Calculations on CdCuO2 (space group C2/m, monoclinic) (start: HSE06) with spin-polarised G0W0 from HSE06 (with r2SCAN+U's spin-orbit coupling added) yield a HSE06+G0W0 band gap with spin-orbit coupling of 2.30 eV, a conduction-band-edge exchange splitting ΔE_ex (G₀W₀/HSE06 + SOC) of 0.00 eV and an offset of the lowest unoccupied d level above the conduction band edge from HSE06-based G₀W₀ including spin-orbit coupling of 1.24 eV.
With spin-polarised G0W0 from HSE06 (with r2SCAN+U's spin-orbit coupling added), we obtain for CuAs2O6 (space group C2/m, monoclinic) (start: HSE06) a HSE06+G0W0 band gap with spin-orbit coupling of 5.05 eV, a conduction-band-edge exchange splitting ΔE_ex (G₀W₀/HSE06 + SOC) of 0.00 eV and an offset of the lowest unoccupied d level above the conduction band edge from HSE06-based G₀W₀ including spin-orbit coupling of 0.00 eV.